Computed values

Bi2MgBa (P4/nmm, #129); DFT (PBEsol); unit cell volume: 267.1 Å³; number of formula units Z: 2
Rb5CuSb2 (R-3m); AM05; unit cell volume (hexagonal axes, 24 atoms): 952.4 Å³
La3Ni (Pnma); DFT (PBE); unit cell volume (Z = 4): 485.9 Å³
PbO (Ibam); r²SCAN+rVV10; unit cell volume: 309.4 Å³; number of formula units Z: 8; volume per atom: 19.34 Å³
NiCo2Fe3 (Cmmm, #65); EAM (force field) (remark: doubtful: it relaxed to a cell whose proportions differ from the given one's by over 8%); unit cell volume: 137.1 Å³; number of atoms in the cell: 12
Al3TiRu4 (Im-3m, #229); DFT (PBEsol); unit cell volume: 214.4 Å³; number of atoms in the cell: 16
Al4CuRu (R-3m, #166); DFT (PBEsol); unit cell volume (hexagonal axes, 18 atoms): 291.7 Å³
Ag3Ca3AsP2 (P-6, #174); PET-MAD-S 1.6 (machine-learned potential); unit cell volume: 183.6 Å³; number of atoms in the cell: 9
Tl2NiF6 (P-3m1, #164); r2SCAN meta-GGA; unit cell volume: 130.6 Å³; number of formula units Z: 1
ordered In0.25Ga0.5Al0.25Sb (R3m, #160); r2SCAN meta-GGA; unit cell volume (hexagonal axes, 48 atoms): 1467 Å³
Ga15ZnCu15SrTe32 (P1, #1); HSEsol; unit cell volume (Z = 1): 1734 Å³
C18H12F4N2S2 (P21/c); r²SCAN+rVV10; unit cell volume: 804.1 Å³; number of formula units Z: 2
In4SbSe3 (I4/mmm, #139); r²SCAN+rVV10; unit cell volume (16 atoms): 406.2 Å³; volume per atom: 25.39 Å³
AuLaSb2 (P4/nmm, #129); DFT (PBEsol); unit cell volume: 202.3 Å³; number of atoms in the cell: 8; volume per atom: 25.29 Å³
BaOs2O6 (P-31m); r2SCAN meta-GGA; unit cell volume (Z = 1): 137.2 Å³
AlB4N5 (R3m, #160); optB88-vdW; unit cell volume (hexagonal axes, Z = 3): 205.7 Å³